{"compound": "AlCaIrTi", "space_group": "#129", "method": "LAK", "cell volume V [Å³]": 142.3, "number of formula units Z": 2}
{"compound": "beta-GaSe", "method": "rev-vdW-DF2", "cell volume V (8 atoms) [Å³]": 200.1, "volume per atom [Å³]": 25.01}